Calculated properties

## CsOs₂P₂ (I4/mmm, no. 139)
r2SCAN results
ΔHf: -0.47 eV per atom

## Li₂FeO₃ (P2₁/c, no. 14)
r2SCAN+U results
ΔHf: -1.86 eV per atom

## MnFeSb₂ (P3̄m1, no. 164)
PBE results
ΔHf: 0.01 eV per atom

## NiMn2FeO6 (P1)
r2SCAN results
ΔHf: -1.79 eV per atom

## Cs₃K(TeO₃)₂ (P3̄m1, no. 164)
r2SCAN+rVV10 results
ΔHf: -1.68 eV per atom

## CaPtAs (I41md)
r2SCAN results
ΔHf: -1.15 eV per atom

## InMo₃ (Fm3̄m, no. 225)
PBE results
ΔHf: 0.39 eV per atom

## BaO (P4/nmm)
r2SCAN results
ΔHf: -2.48 eV per atom
experiment: BaO (cubic, Fm-3m): formation enthalpy = -548.1 kJ/mol, or -2.84 eV/atom (298 K)

## TaVMo2B4 (Amm2)
r2SCAN results
ΔHf: -0.71 eV per atom

## SnSi₂ (I4₁/amd, no. 141)
PBEsol results
ΔHf: 0.20 eV per atom

## CsRbO (P2₁/m, no. 11)
r2SCAN+rVV10 results
ΔHf: -1.14 eV per atom

## TbMnSi (P4/nmm, no. 129)
r2SCAN results
ΔHf: -0.67 eV per atom